## InAsF6 (R-3)
r²SCAN shifted to the HSE06 gap results
threshold energy for direct absorption of 1 per micrometer: 4.95 eV
theoretical onset–gap separation (E_onset − E_gap): 0.17 eV
threshold energy for direct absorption of 10 per micrometer: 4.99 eV
α_direct at λ = 589 nm: 0.00 per μm
ideal PCE at 0.5 μm absorber thickness (direct transitions only): 0.0 %

## orthorhombic SrY2GeN4 (Cmcm), conduction electrons
r²SCAN with spin–orbit coupling results
(S²σ/τ)_max at T = 300 K subject to abs(S) ≥ 100 μV/K: 3.7 ×10¹⁰ W/(m K² s)
(S²σ/τ)_max at T = 600 K subject to abs(S) ≥ 100 μV/K: 12 ×10¹⁰ W/(m K² s)
(S²σ/τ)_max at T = 900 K subject to abs(S) ≥ 100 μV/K: 27 ×10¹⁰ W/(m K² s)

## orthorhombic BaCa2(CO3)2F2 (Cmcm), oxygen vacancy, Wyck. 16h, x/a = 0.2, y/b = 0.16, z/c = 0.13
r²SCAN with HSE06 band edges results
remark: further charges may be stable
ZPL energy for electron capture by the +1 charge state: 4.15 eV
structural relaxation energy after a defect of charge +1 captures an electron: 1.91 eV
⟨ħω⟩ (e⁻ capture, initial q = +1): 105 meV
lower bound on the Huang–Rhys factor S for electron capture in charge state +1: 18.1
classical electron capture barrier for charge state +1: 0.65 eV
vertical emission energy for radiative electron capture by the +1 state: 2.24 eV

## tetragonal ScPd5Si (P4/mmm), substitutional indium on the silicon site, 1 out of 4
r²SCAN results
energy of substitution: 1.90 eV

## rhombohedral AgPbSeI (R3m), lattice fixed to that of NaPbSeI
PBE0 results
theoretical minimum vertical band gap: 2.866 eV

## rhombohedral Tl3SbS3 (R3m), conduction electrons
r²SCAN with spin–orbit coupling results
600 K Seebeck coefficient when doped to 1e+18 carriers per cubic centimeter: -580 μV/K
600 K Seebeck coefficient when doped to 1e+19 carriers per cubic centimeter: -383 μV/K
600 K Seebeck coefficient when doped to 1e+20 carriers per cubic centimeter: -200 μV/K
600 K Seebeck coefficient when doped to 1e+21 carriers per cubic centimeter: -70 μV/K

## tetragonal Mg2Rh5ZnB2 (P4/mbm)
r²SCAN results
rhodium 4d density of states at the Fermi energy per eV per rhodium atom: 0.39
zinc 3d density of states at the Fermi energy per eV per zinc atom: 0.018
boron 2p density of states at the Fermi energy per eV per boron atom: 0.16

## tetragonal Pd2Pt6Zn (P4_2/mnm)
r²SCAN results
absorption cross section per unit volume of a small sphere in water from 400 to 700 nm: 14 μm²/μm³
absorption cross section per unit volume of a small sphere in water from 700 to 1350 nm: 2.4 μm²/μm³